Computed values

* BaIn [Cmcm, #63]: rMS-RPBEl density of states within about 0.4 eV of the Fermi energy 0.722 states/eV per atom
* Au6Sn2Bi3Sb [Amm2, #38], -0.8% uniaxial strain along [001]: PBEsol density of states within about 0.4 eV of the Fermi energy 0.444 states/eV per atom, E_strain 0.799 meV atom⁻¹, applied uniaxial stress (σ > 0 for tension) -1.393 GPa
* TaCu2Al [P4mm, #99], Ta_Al^{0}, 32-atom cell: r2SCAN density of states within about 0.4 eV of the Fermi energy 0.386 states/eV per atom
* NbMo7 [R-3m, #166], Zr_Nb, 1 in 4: PBEsol density of states within about 0.4 eV of the Fermi energy 0.540 states/eV per atom
* PdCrSe4 [P2/m, #10], spins alternating (100) planes: r²SCAN+rVV10 density of states within about 0.4 eV of the Fermi energy 0.403 states/eV per atom, maximum local spin moment 2.978 μ_B
* Ti5MoFe6 [Immm, #71], +1.2% uniaxial strain along [100]: PBEsol density of states within about 0.4 eV of the Fermi energy 0.854 states/eV per atom, spin polarization around the Fermi energy 31.46 %, maximum local spin moment 0.547 μ_B, E_strain 0.964 meV atom⁻¹, applied uniaxial stress (σ > 0 for tension) 2.447 GPa
* La2PdAs [Cmcm]: SOGGA density of states within about 0.4 eV of the Fermi energy 0.598 states/eV per atom
* AgAl6 [R-3m, #166], Li_Ag, 1 in 4: HSE06 density of states within about 0.4 eV of the Fermi energy 0.299 states/eV per atom
* Ta2Se3Te [P-6m2]: LAK density of states within about 0.4 eV of the Fermi energy 0.674 states/eV per atom
* Ti2AlC [R3m, #160]: optB86b-vdW density of states within about 0.4 eV of the Fermi energy 0.443 states/eV per atom
* CsCl-type FeSi, In_Si, 1 in 16: r²SCAN-L (remark: doubtful: the average over energy may be far from the value at the Fermi level itself, and can even change the other way) density of states within about 0.4 eV of the Fermi energy 0.279 states/eV per atom
* Mg3WN3 [Cmcm, #63]: PBEsol density of states within about 0.4 eV of the Fermi energy 0.094 states/eV per atom, Hill shear modulus 90.52 GPa, Young's modulus E in the Hill approximation 223.8 GPa, Hill-averaged Poisson ratio 0.236, longitudinal wave velocity of the polycrystalline aggregate 6.508 km s⁻¹, polycrystalline shear wave velocity 3.823 km s⁻¹
* Cr2C [Fddd, #70], -1.5% biaxial strain in the (001) plane: r2SCAN density of states within about 0.4 eV of the Fermi energy 0.711 states/eV per atom, average in-plane normal stress (+ tensile, − compressive) -10.28 GPa
* Ir7Si [Fm-3m, #225], B_i^{0}, 32-atom cell: HSEsol density of states within about 0.4 eV of the Fermi energy 0.496 states/eV per atom
* Ti3RhCo4Ir4 [P2/m, #10]: HSE06 (remark: doubtful: the cell isn't fully relaxed) density of states within about 0.4 eV of the Fermi energy 0.280 states/eV per atom, spin polarization around the Fermi energy -44.94 %, maximum local spin moment 2.311 μ_B
* Hf2Ta2AlC3 [P63/mmc], Ga substituting for Al, 25% Ga: rSCAN density of states within about 0.4 eV of the Fermi energy 0.246 states/eV per atom
* VNi6In [P4/mmm, #123]: LDA (remark: doubtful: the average over energy may be far from the value at the Fermi level itself, and can even change the other way) density of states within about 0.4 eV of the Fermi energy 0.694 states/eV per atom
* V3C2Si [P63/mmc], on the lattice of Ti3C2Si: HSE06 density of states within about 0.4 eV of the Fermi energy 0.599 states/eV per atom
* NbMoPt14 [P4/mmm, #123], N_i^{0}, 32-atom cell: vdW-DF3-opt1 density of states within about 0.4 eV of the Fermi energy 0.844 states/eV per atom
* Mg3TiRh4 [P4/mmm]: HSE12 density of states within about 0.4 eV of the Fermi energy 0.291 states/eV per atom
* ScPd2Sb [P6_3/mmc, #194]: HSE06 density of states within about 0.4 eV of the Fermi energy 0.450 states/eV per atom, relative energy E_rel (reference: Fm-3m structure) 67.12 meV atom⁻¹
* Sr2MnO3 [Immm, #71]: LDA density of states within about 0.4 eV of the Fermi energy 0.185 states/eV per atom, spin polarization around the Fermi energy -31.39 %, maximum local spin moment 3.119 μ_B
* Sr2Cu4GeP3 [P-4m2, #115], V_Cu^{0} (site 2 of 3), 40-atom cell: PBEsol density of states within about 0.4 eV of the Fermi energy 0.324 states/eV per atom
* BaCaSc8Ga10 [I4/mmm]: PBEsol density of states within about 0.4 eV of the Fermi energy 0.577 states/eV per atom, enthalpy of mixing ΔH_mix from the P4/mmm end members CaSc4Ga5 and BaSc4Ga5 9.832 meV atom⁻¹
* AgGa2Se4 [P-42m, #111], In_Ag, 1 in 4: vdW-DF3-opt2 density of states within about 0.4 eV of the Fermi energy 0.367 states/eV per atom
* Ir2Rh4Al3Ga3 [Pmmm, #47], +0.8% uniaxial strain along [100]: r2SCAN (remark: doubtful: the average over energy may be far from the value at the Fermi level itself, and can even change the other way) density of states within about 0.4 eV of the Fermi energy 0.337 states/eV per atom
* Ta6MoC7 [C2/m, #12]: TM density of states within about 0.4 eV of the Fermi energy 0.333 states/eV per atom
* ScPd14Ag [P4/mmm, #123], Sc_Pd^{0} (site 3 of 5), 32-atom cell: PBEsol density of states within about 0.4 eV of the Fermi energy 1.050 states/eV per atom
* Cu2GeSTe2 [Imm2]: HSE06 density of states within about 0.4 eV of the Fermi energy 0.173 states/eV per atom
* Y6NiIn2 [P-62m, #189], Lu_Y (14-fold site), 1 in 18: PBEsol density of states within about 0.4 eV of the Fermi energy 1.284 states/eV per atom
* Nb4O5 [P42/nmc]: M11-L density of states within about 0.4 eV of the Fermi energy 0.350 states/eV per atom
* Y2Rh2In [C2/m, #12], Sc_Y, 1 in 12: r²SCAN+SOC density of states within about 0.4 eV of the Fermi energy 0.605 states/eV per atom